First-principles data

According to r²SCAN+rVV10, Ba2BiSb2 (Immm) has a unit cell volume of 365.7 Å³ and a number of atoms in the cell of 10.
According to r²SCAN+rVV10, BaCsCl3 (Imma) has a unit cell volume (Z = 4) of 786.6 Å³.
At the PBEsol level, TaHfSr2O6 (I4/m) shows a unit cell volume of 262.3 Å³ and a number of formula units Z of 2.
According to PET-MAD-S 1.6 (machine-learned potential), Cd3Al2GaSb3Te3 (Cm) has a unit cell volume (Z = 2) of 769.4 Å³.